Computed values

According to r2SCAN+rVV10, (NH₄)₂Zn₅(HPO₃)₆·4H₂O (P-1) has a N 2p PDOS per atom integrated over occupied states of 4.2, a barycentre of the filled part of the N 2p band referenced to the valence band edge Ev of -6.78 eV, a H 1s PDOS per atom integrated over occupied states of 0.6, a barycentre of the filled part of the H 1s band referenced to the valence band edge Ev of -5.44 eV, a Zn 3d PDOS per atom integrated over occupied states of 9.9 and a barycentre of the filled part of the Zn 3d band referenced to the valence band edge Ev of -3.63 eV.

According to HSE06 + spin-orbit coupling, electron transport in Ba₂SrAs₂O₈ (R-3m) has a S at carrier concentration 1e+18 cm⁻³ and T = 900 K of -522 uV/K, a S at carrier concentration 1e+19 cm⁻³ and T = 900 K of -326 uV/K and a S at carrier concentration 1e+20 cm⁻³ and T = 900 K of -146 uV/K.

At the r2SCAN+rVV10 level, hafnium molybdate (HfMo₂O₈) (P-31c) shows an elastic constant C11 of 97.0 GPa, an elastic constant C12 of 40.4 GPa, an elastic constant C13 of 21.0 GPa, an elastic constant C33 of 28.5 GPa, an elastic constant C44 of 15.8 GPa and an elastic constant C15 of -2.8 GPa.

According to r2SCAN+U+rVV10, Cu₃MgO₆H₆Cl₂ (P-3m1) has a ρ of 3.39 g/cm³ and a decomposition energy ΔEd (compound minus competing phases) of -21 meV/atom.

At the r2SCAN+rVV10 level, non-crystalline Si₄₁.₅N₅₃.₅H₅ (2.8 g/cm3) (remark: a learned potential made the glass; this method failed its lab check; its conductivities tend to be low) shows a vibrational thermal conductivity at 600 K in the Allen–Feldman model of 1.73 W/m·K.

At the DFT-r2SCAN level, La2NiRuB2N2 (P-4m2) shows a La 5d partial density of states at the Fermi level per eV per La atom of 0.28, a La 4f partial density of states at the Fermi level per eV per La atom of 0.042, a Ni 3d partial density of states at the Fermi level per eV per Ni atom of 0.19, a Ru 4d partial density of states at the Fermi level per eV per Ru atom of 0.34, a B 2p partial density of states at the Fermi level per eV per B atom of 0.24 and a N 2p partial density of states at the Fermi level per eV per N atom of 0.077.

According to DFT-r2SCAN, Sn₃AgHf₅ (P6₃/mcm) has an ωp of 2.80 eV, a vF,rms of 3.22 ×10⁵ m/s, a resistivity–mean free path product (ρλ) of 22.1 ×10⁻¹⁶ Ω m², a lowest Drude plasma frequency of 1.70 eV, a maximum Drude plasma frequency of 4.20 eV and a product of resistivity and electron mean free path along the most favourable axis of 10.8 ×10⁻¹⁶ Ω m².

At the DFT-r2SCAN level, the neutral point defect V(Zr) in AuZr₂ (I4/mmm) (Zr-rich limit) shows an unrelaxed defect formation energy of 3.01 eV.

According to DFT-r2SCAN, PtRhNiTa (I-4m2) has an unscreened free-carrier plasma energy ħω_p of 4.56 eV, a minimum Drude plasma frequency over polarization directions of 4.33 eV, a position of the lowest plasmon resonance of 21.96 eV, a fraction of incident sunlight absorbed by an opaque specimen of 43 %, a luminous transmittance of a 10 nm thick film of 16 % and an energy width ΔE of the hyperbolic window of 0.00 eV.

At the r2SCAN+rVV10 level, the Ge₃Sb₄O₁₂(110) surface (I-43d) shows a surface electron affinity at the semilocal level of 2.75 eV and a surface ionisation potential from a semi-local functional of 6.68 eV.

According to r2SCAN+rVV10, PtGeTe₄ (C2/m) has an ωp of 4.07 eV, a vF,rms of 6.85 ×10⁵ m/s, a resistivity–mean free path product (ρλ) of 21.3 ×10⁻¹⁶ Ω m², a lowest Drude plasma frequency of 3.24 eV, a maximum Drude plasma frequency of 4.81 eV and a product of resistivity and electron mean free path along the most favourable axis of 16.0 ×10⁻¹⁶ Ω m².

According to DFT-r2SCAN, manganese carbodiimide (MnCN₂) (R-3m) (T = 300 K) has an a-axis lattice thermal conductivity of a single 100 nm grain of 6.7 W/m·K, an intragranular κ_lat along the b axis (grain size 100 nm) of 6.7 W/m·K and a single-grain lattice thermal conductivity κl (c axis, 100 nm grain) of 7.7 W/m·K.